First-principles data

compound; symmetry; method; result
Mn2 Pd8 Sn1; C2/m, no. 12; DFT-r2SCAN; "electron occupation of the 5p subshell per tin atom 2.5; occupied Sn 5p band center relative to the Fermi level -4.13 eV"
CuPt-ordered GaAlAs2; R3m; DFT-r2SCAN; "electron occupation of the 4s subshell per gallium atom 1.1; VBM-referenced center of mass of the occupied Ga 4s partial DOS -6.78 eV; electron occupation of the 4p subshell per gallium atom 1.8; electron occupation of the 3p subshell per aluminum atom 1.7; electron occupation of the 4s subshell per arsenic atom 1.4; VBM-referenced center of mass of the occupied As 4s partial DOS -10.87 eV"